Calculations on n-type carriers in orthorhombic Ti₃Bi₄O₁₂ (Aea2, #41) with r2SCAN + spin-orbit coupling yield a highest power factor over relaxation time (300 K) of 3.4 ×10¹⁰ W/(m K² s), a highest power factor over relaxation time (600 K) of 10 ×10¹⁰ W/(m K² s) and a highest power factor over relaxation time (900 K) of 16 ×10¹⁰ W/(m K² s). With r2SCAN + spin-orbit coupling, we obtain for n-type carriers in AlScCaSiO₆ (C2, #5) a highest power factor over relaxation time (300 K) of 11 ×10¹⁰ W/(m K² s), a highest power factor over relaxation time (600 K) of 17 ×10¹⁰ W/(m K² s) and a highest power factor over relaxation time (900 K) of 17 ×10¹⁰ W/(m K² s). Calculations on n-type carriers in InAsTe₃ (P2₁/m, #11) with r2SCAN + spin-orbit coupling (remark: The undoped crystal's own electrons and holes change the coefficient by 10 μV/K or more up to 10¹⁹ per cm³ at 300 K, up to 10²⁰ at 600 K and up to 10²⁰ at 900 K, and the second set's often at heavier doping and lower temperature too. Those values, of which some even have their sign reversed, hang on the overlap, and on giving electrons and holes the same relaxation time. r2SCAN can close a real gap. HSE06 gives these bands a gap of 0.09 eV) yield a highest power factor over relaxation time (with a coefficient of at least 100 microvolt per K, 900 K) of 48 ×10¹⁰ W/(m K² s). Calculations on electrons in NdNbO4 (C2/c) with r2SCAN + spin-orbit coupling yield a highest power factor over relaxation time (300 K) of 16 ×10¹⁰ W/(m K² s), a highest power factor over relaxation time (600 K) of 36 ×10¹⁰ W/(m K² s) and a highest power factor over relaxation time (900 K) of 45 ×10¹⁰ W/(m K² s).